DFT results

According to r2SCAN+rVV10, BaBi2Sb (C2/m) has a nearest neighbours (Bi–Bi) of 3.16 Å, a nearest neighbours (Bi–Sb) of 3.23 Å and a nearest neighbours (Ba–Sb) of 3.59 Å.

At the r2SCAN level, orthorhombic Ca2LaGe4 (Immm) shows a nearest neighbours (Ge–Ge) of 2.54 Å, a nearest neighbours (Ca–Ge) of 3.07 Å and a nearest neighbours (La–Ge) of 3.29 Å.

At the r2SCAN level, monoclinic Np3HfZr2N6 (C2/m) shows a nearest neighbours (Hf–N) of 2.26 Å, a nearest neighbours (Zr–N) of 2.30 Å and a nearest neighbours (Np–N) of 2.45 Å.

According to r2SCAN, tetragonal Rh4Pt2Sn2B (I4/mmm) has a nearest neighbours (Rh–B) of 2.06 Å, a nearest neighbours (Pt–B) of 2.08 Å and a nearest neighbours (Rh–Sn) of 2.85 Å.

According to r2SCAN+U, orthorhombic CoSbO4 (Cmmm) has a nearest neighbours (Co–O) of 1.90 Å and a nearest neighbours (Sb–O) of 1.96 Å.

At the r2SCAN level, rhombohedral YIr12B6 (R-3m) shows a nearest neighbours (Ir–B) of 2.21 Å and a nearest neighbours (Y–Ir) of 3.27 Å.

According to r2SCAN, orthorhombic YScB4 (Immm) has a nearest neighbours (B–B) of 1.86 Å, a nearest neighbours (Sc–B) of 2.62 Å and a nearest neighbours (Y–B) of 2.62 Å.

According to r2SCAN+rVV10, monoclinic C10H6Br6HgN2 (C2/m) has a nearest neighbours (Hg–Br) of 2.76 Å.

According to r2SCAN+rVV10, rhombohedral ordered Rb0.5Li0.5GaCl4 (R-3) has a nearest neighbours (Ga–Cl) of 2.18 Å, a nearest neighbours (Li–Cl) of 2.58 Å and a nearest neighbours (Rb–Cl) of 3.58 Å.

According to r2SCAN, Ba3SrO4 (Cmmm) has a nearest neighbours (Sr–O) of 2.66 Å and a nearest neighbours (Ba–O) of 2.73 Å.

According to r2SCAN, monoclinic Pd5AgAl6 (P2/m) has a nearest neighbours (Pd–Al) of 2.62 Å and a nearest neighbours (Ag–Al) of 2.69 Å.

According to r2SCAN, trigonal BaPdWO6 (P312) has a nearest neighbours (W–O) of 1.92 Å, a nearest neighbours (Pd–O) of 2.00 Å and a nearest neighbours (Ba–O) of 2.69 Å.